DFT results

At the r2SCAN+rVV10 level, the 119Sn Mössbauer spectrum of Sn2GeTe3 [Pm] shows a ⟨δ⟩ relative to CaSnO3 or SnO2 of 3.42 mm/s. At the DFT (r2SCAN) level, the 119Sn Mössbauer spectrum of Sn2Mg2Ba [P4/nmm] shows a ⟨δ⟩ relative to CaSnO3 or SnO2 of 2.02 mm/s.